{"compound": "BaPbSe2", "space_group": "R-3m", "method": "GGA-PBEsol", "E_form [eV atom⁻¹]": -1.27}
{"compound": "antiperovskite Co3NZn", "method": "HSE", "max. atomic spin moment ms [Bohr magnetons]": 1.392}
{"compound": "Er2K3O6Sm", "space_group": "#12", "method": "r²SCAN", "remark": "4f levels left out", "energy above the convex hull [meV atom⁻¹]": 5, "theoretical density [g/cm³]": 6.02}
{"compound": "Li3MnN3Sr", "space_group": "#148", "method": "r²SCAN shifted to the HSE06 gap", "n⊥c (λ = 589 nm)": 2.65, "refractive index along the c axis at 589 nm": 2.34}
{"compound": "V2ZnZr3", "space_group": "#123", "method": "PBEsol+DMFT", "remark": "not the ground state", "maximum PM-phase persistent d-shell moment [Bohr magnetons]": 1.830, "largest equal-time local magnetic moment of any d shell [Bohr magnetons]": 2.506}
{"compound": "Ag7In2MgSn2", "space_group": "#139", "method": "r²SCAN", "worst-axis ρ0λ [×10⁻¹⁶ Ω m²]": 21.5}
{"compound": "Ag2AsCuS4", "space_group": "#82", "method": "r²SCAN shifted to the HSE06 gap", "refractive index n (λ → ∞)": 2.92, "high-frequency dielectric constant": 8.55, "n(589 nm)": 3.76, "birefringence Δn at long wavelengths": 0.049, "birefringence at 589 nm": 0.125, "absorption threshold for vertical transitions at α = 1 μm⁻¹ [eV]": 1.35}
{"compound": "Cl3Rb", "space_group": "#166", "system": "on the lattice of KCl3", "method": "evGW@r²SCAN", "computed direct band gap [eV]": 7.399}